{"formula": "nabimusaite (KCa12Si4O18(SO4)2F)", "xc": "r²SCAN shifted to the HSE06 gap", "static index of refraction (electronic only)": 1.67, "clamped-ion dielectric permittivity ε(∞)": 2.78, "n(589 nm)": 1.68, "long-wavelength refractive-index anisotropy": 0.015, "refractive-index anisotropy at 589 nm": 0.015, "Vd": 62}
{"formula": "ordered Sn0.5Ge0.5Se2", "sg": "C2", "xc": "PBEsol", "remark": "doubtful", "static relative permittivity": 12.8}
{"formula": "C36H22F10", "sg": "P-1", "xc": "r²SCAN+rVV10", "effective mass of holes in a direction inclined at 7° to [101] [m₀]": 2.1, "hole effective mass at 30° from the a* axis [m₀]": 17}
{"formula": "ZB indium phosphide", "case": "indium vacancy defect complexed with a substitutional carbon impurity at the phosphorus site (Vac_In–C_P)", "xc": "r²SCAN", "remark": "C_P–v_In(0) can rearrange into a lower defect; C_P–v_In can rearrange into a lower defect", "(0/3-) CTL above the VBM [eV]": 0.87}